Co3InSn2 (space group No. 191)
functional: DFT-r2SCAN
DOS at the Fermi level: 0.31 per eV per atom

GdNi2O4 (space group Fd-3m)
functional: DFT-r2SCAN
mean Gd spin magnetic moment including the spin polarization it induces: 7 Bohr magnetons
mean Ni spin magnetic moment including the spin polarization it induces: 1.49 Bohr magnetons

BaAuScSe3 (space group No. 11), holes in the valence band
functional: HSE06 + spin-orbit coupling
Seebeck coefficient S at T = 600 K and doping concentration 1e+18 cm⁻³: 541 μV K⁻¹
Seebeck coefficient S at T = 600 K and doping concentration 1e+19 cm⁻³: 345 μV K⁻¹
Seebeck coefficient S at T = 600 K and doping concentration 1e+20 cm⁻³: 166 μV K⁻¹
Seebeck coefficient S at T = 600 K and doping concentration 1e+21 cm⁻³: 29 μV K⁻¹

KSbP2Se6 (space group P21)
functional: r²SCAN+rVV10
modulus of the antimony nuclear quadrupole coupling e²Qq/h: 167 MHz
highest pure quadrupole resonance frequency of antimony: 49.8 MHz

LaAuZn2 (space group No. 63)
functional: DFT-r2SCAN
interband part of Im ε(ω) at a photon energy of 0.5 eV: 76
interband part of Im ε(ω) at a photon energy of 0.75 eV: 56
interband part of Im ε(ω) at a photon energy of 1 eV: 37
interband part of Im ε(ω) at a photon energy of 1.25 eV: 24
interband part of Im ε(ω) at a photon energy of 1.5 eV: 20
interband part of Im ε(ω) at a photon energy of 2 eV: 22

SrPdO(AsO4) (space group No. 15)
functional: DFT-r2SCAN
remark: has imaginary modes; may be too low, without LO-TO splitting
highest phonon frequency ω_max: 837 1/cm

arsenopyrite-type OsAsS
functional: a photodiode's simulation (drift-diffusion, with HSE06's gap and AMSET on r²SCAN's bands)
remark: for evenly absorbed light, since the calculation absorbs none
bandwidth (BW) as a photodiode: 2.75 GHz
saturation current density J_sat: 1011.9 A/cm²

Hf7TiO16 (space group P1)
functional: DFT-r2SCAN
upper-bound estimate of the polarization reversal barrier Eb: 82.9 meV/atom
polar well depth ΔE per atom (upper bound): 13.2 meV/atom
ideal polarisation reversal field (upper limit): 84.3 MV/cm
E_nonpolar − E_polar: 82.9 meV/atom

C3H9Cl4SSb (space group No. 15)
functional: r²SCAN+rVV10
electron occupation of the 5s subshell per antimony atom: 1.9
occupied Sb 5s band center relative to the valence band maximum: -7.35 eV
electron occupation of the 5p subshell per antimony atom: 2.0
electron occupation of the 2p subshell per carbon atom: 3.4
occupied C 2p band center relative to the valence band maximum: -5.35 eV
electron occupation of the 1s subshell per hydrogen atom: 0.6

HfSe3 (space group No. 11), electron carriers
functional: HSE06 + spin-orbit coupling
Seebeck coefficient S at T = 900 K and doping concentration 1e+18 cm⁻³: -433 μV K⁻¹
Seebeck coefficient S at T = 900 K and doping concentration 1e+19 cm⁻³: -478 μV K⁻¹
Seebeck coefficient S at T = 900 K and doping concentration 1e+20 cm⁻³: -290 μV K⁻¹
Seebeck coefficient S at T = 900 K and doping concentration 1e+21 cm⁻³: -122 μV K⁻¹

C8H24Cu5N34 (space group P-1)
functional: r²SCAN+rVV10
elastic stiffness constant C45: -1.6 GPa
elastic stiffness constant C46: 0.6 GPa
elastic stiffness constant C56: -0.7 GPa

BaPt4Ge4 (space group No. 87)
functional: DFT-r2SCAN
formation energy per atom: -0.7 eV per atom

ZnIn3AsTe4 (space group No. 1)
functional: r²SCAN+rVV10
energy separation between the two highest valence bands: 0.01 eV

Ba3Bi2O6 (space group No. 139)
functional: DFT-r2SCAN
electron polaron coupling constant α: 2.39
binding energy of the electron polaron: 119 meV
electron polaron mass: 1.1 m_e
Fröhlich polaron coupling constant for holes: 1.59
hole polaron stabilization energy: 78 meV
hole polaron effective mass: 0.40 m_e

Ca2ZnPN (space group No. 11)
functional: DFT-r2SCAN
elastic stiffness constant C11: 126 GPa
elastic stiffness constant C12: 46.0 GPa
elastic stiffness constant C13: 41.1 GPa
elastic stiffness constant C22: 179 GPa
elastic stiffness constant C23: 27.5 GPa
elastic stiffness constant C33: 110 GPa

Ba2MgB2S6 (space group No. 12)
functional: r²SCAN shifted to the HSE06 gap
static index of refraction (electronic only): 2.19
clamped-ion dielectric permittivity ε(∞): 4.79
refractive index at 589 nm: 2.28
optical anisotropy Δn in the long-wavelength limit: 0.305
double refraction for 589 nm light: 0.366
Abbe number Vd: 17